tetragonal FeNi₂InC in P4/mmm, tetragonal was studied in r2SCAN meta-GGA, where its net moment equals 0.00 μB/atom.

Within r2SCAN meta-GGA, PbBiMnO6 in P-31c is found to have a net moment of 0.00 μB/atom.

monoclinic BaNbF₇ in P2₁/m, monoclinic was studied in r2SCAN+rVV10, where its net moment equals 0.00 μB/atom.

Fe3CoPd2Ni6 in P4mm (+0.5% biaxial strain in the (110) plane) was studied in r2SCAN meta-GGA, where its net moment equals 1.35 μB/atom.

monoclinic Rh₂Co in Cm, monoclinic (spiral order, spins rotating in 120° steps) was studied in DFT-LDA, where its net moment equals 0.00 μB/atom.

Sr15Fe2Ti8O35 in C2/c was studied in r2SCAN meta-GGA (remark: the magnetic order is undecided), where its net moment equals 0.13 μB/atom.

monoclinic Ca₃NiSn₃ in C2/m, monoclinic was studied in r2SCAN meta-GGA, where its net moment equals 0.00 μB/atom.

Within r2SCAN meta-GGA, monoclinic Li₅ThO₅ in C2/m, monoclinic is found to have a net moment of 0.09 μB/atom.

Sr2EuAsCl3 in P4/mmm was studied in r2SCAN+rVV10, where its net moment equals 0.00 μB/atom.

Within r2SCAN+rVV10, monoclinic V₂OS₃ in C2/m, monoclinic (remark: the magnetic order is undecided) is found to have a net moment of 0.33 μB/atom.

monoclinic NaPuBr₄ in C2/m, monoclinic was studied in r2SCAN+rVV10, where its net moment equals 0.00 μB/atom.

Within r2SCAN meta-GGA, triclinic La₂₇Ir₁₇Si in P1, triclinic (remark: the magnetic order is undecided) is found to have a net moment of 0.03 μB/atom.